Task: estimate the mBEEF result for Hg2CuBSe2S2 [C2] (1 + 1 superlattice).
Answer: formation enthalpy -0.20 eV per atom

Task: estimate the r2SCAN result for RuZr2Si2 [C2/m].
Answer: 46 component of the elastic stiffness tensor in Voigt notation -3.6 GPa

Task: estimate the r2SCAN result for OsMgSr2O6 [I4/m].
Answer: local magnetic moment on Os 0.90 μB

Task: estimate the r2SCAN result for Ni5Pt3 [I-4m2] (on the lattice of Pt3Pd5).
Answer: mean NN distance 2.734 Å and mean distance between the nickel site and the 12 closest atoms 2.768 Å

Q: What does HSE06 give for MnCd2S3 [P63mc] (remark: not the ground state; without LO-TO splitting)?
A: The highest optical phonon frequency at Γ is 325 cm^-1.

Task: estimate the r2SCAN with HSE06 band edges result for Sr(i) in Sr2NO6H3 [P-62m] (remark: further charges may be stable).
Answer: number of unpaired electrons in the +2 charge state 0.00 and number of unpaired electrons in the +1 charge state 1

Q: What does r2SCAN+U give for Ba2LaCu2NbO8 [I4/mcm]?
A: The calculated electronic band gap is 1.14 eV.

Q: What does r2SCAN give for Fe9ZrSc2 [R-3m]?
A: The volume per atom is 14.2 Å3/atom.

Task: estimate the r2SCAN+rVV10 result for CsSrSbSe4 [P21/m].
Answer: average QTAIM atomic volume of Cs 39.2 Å^3, average QTAIM atomic volume of Sr 20.2 Å^3, average QTAIM atomic volume of Sb 21.2 Å^3 and average QTAIM atomic volume of Se 40.1 Å^3

Q: What does r2SCAN give for Ir5WTa4 [P4/mmm]?
A: The bulk modulus B0 is 308 GPa.

Q: What does r2SCAN+rVV10 give for Cu2BaGeSe4 [P3121]?
A: The formation enthalpy is -0.84 eV per atom.

Task: estimate the r2SCAN result for Ca3BiO3Cl3 [Pnma].
Answer: Vzz(Bi) -66.4 ×10²¹ V/m², Bi quadrupolar asymmetry parameter ηQ 0.13, magnitude of CQ(Bi) 677 MHz and highest Bi NQR frequency 113 MHz

Task: estimate the r2SCAN+rVV10 with HSE06 band edges result for cubic YPd3(100) on sodalite-type Ca4Al6O13(100) (remark: this method failed a lab check: a barrier's change between two metals on one substrate).
Answer: n-SBH 0.92 eV and p-SBH 4.67 eV

Q: What does HSE06+D3(BJ) give for ordered Ga0.625Al0.375Te0.125Se0.875 [P3m1]?
A: The formation enthalpy is -0.66 eV per atom.

Q: What does r2SCAN give for an AlZn3Sr3(001) slab [C2/m] (top layer SrZn, then SrZn and Sr)?
A: The direction-averaged surface stress (tensile positive) is 0.2 N/m.

Task: estimate the r2SCAN result for TaTiSi [Fddd].
Answer: CIE L* 77, a* 1, b* -1 and metric chroma C*ab 1

Q: What does r2SCAN give for InBi2S4I [C2/m] (-3% biaxial strain in the (001) plane)?
A: The maximum distance from I to its first-shell neighbors is 4.090 Å and the strain along the (001) plane normal is 2.860 %.

Task: estimate the HSE06+SOC result for negative charge carriers (e⁻) in HgCu2SiSe3S [Cm].
Answer: absolute Seebeck coefficient S(T = 600 K) at doping level N = 1e+18 cm⁻³ -341 uV/K, absolute Seebeck coefficient S(T = 600 K) at doping level N = 1e+19 cm⁻³ -163 uV/K and absolute Seebeck coefficient S(T = 600 K) at doping level N = 1e+20 cm⁻³ -77 uV/K

Q: What does r2SCAN give for Al2Rh3Mn [P-3m1]?
A: The reflectivity at 450 nm is 46 %, the reflectivity at 550 nm is 49 %, the reflectivity at 633 nm is 49 % and the reflectivity at 650 nm is 49 %.

Q: What does r2SCAN give for Cu7AgAu4 [C2/m]?
A: The mean atoms-in-molecules (AIM) charge on Cu is 0.21 e, the mean atoms-in-molecules (AIM) charge on Ag is 0.09 e and the mean atoms-in-molecules (AIM) charge on Au is -0.40 e.

Task: estimate the r2SCAN result for La3AuGeS7 [P63].
Answer: average electron effective mass 1.10 m₀

Q: What does r2SCAN give for Zr6CoSb2 [P-62m]?
A: The partial DOS of Zr 4d states at EF per eV and Zr atom is 0.75, the partial DOS of Co 3d states at EF per eV and Co atom is 0.68, the partial DOS of Sb 5s states at EF per eV and Sb atom is 0.005 and the partial DOS of Sb 5p states at EF per eV and Sb atom is 0.056.

Task: estimate the r2SCAN+U+rVV10 result for MnSb2F8 [C2/m].
Answer: abs(m_spin) on Mn (SOC) 4.26 μB

Task: estimate the r2SCAN result for SrNiSn2Ge [I4mm].
Answer: G-modulus 36.9 GPa, elastic modulus (E) 94.3 GPa, transverse contraction ratio 0.28, crystallographic density Dx 6.71 g/cm^3, K 70.2 GPa and A^U 0.01